formula & symmetry & functional & ΔE to next VB (same spin) [eV] \\
\hline
KFePd3O8 & Cm & DFT (r2SCAN) & 0.34 \\
LiCr2TaO6 & R3 & r2SCAN+U & 0.00 \\